Computed values

amorphous 40.8In2O3·35.2SiO2·23.9MgO
functional: r2SCAN with HSE06's shift
remark: a learned potential made the glass
refractive index at 633 nm: 1.884

amorphous 75.8ZnO·24.2In2O3
functional: r2SCAN with HSE06's shift
remark: a learned potential made the glass
refractive index at 633 nm: 2.184

amorphous 72ZnO·28SiO2
functional: r2SCAN with HSE06's shift
remark: a learned potential made the glass
refractive index at 633 nm: 1.797

amorphous In87Zn13 oxide
functional: r2SCAN with HSE06's shift
remark: a learned potential made the glass
refractive index at 633 nm: 2.172

a-Si71H29 (2.056 g/cm3)
functional: r2SCAN with HSE06's shift
remark: a learned potential made the glass; this method failed a lab check: refractive index
refractive index at 633 nm: 3.535

amorphous 67.4ZnO·27.4SnO2·5.3Ga2O3
functional: r2SCAN with HSE06's shift
remark: a learned potential made the glass
refractive index at 633 nm: 2.049

amorphous 86.4ZnO·13.6In2O3
functional: r2SCAN with HSE06's shift
remark: a learned potential made the glass
refractive index at 633 nm: 2.184

amorphous 48SnO2·37ZnO·15GeO2
functional: r2SCAN with HSE06's shift
remark: a learned potential made the glass
refractive index at 633 nm: 2.036

amorphous 48.1In2O3·32.6ZnO·19.3ZrO2
functional: r2SCAN with HSE06's shift
remark: a learned potential made the glass
refractive index at 633 nm: 2.100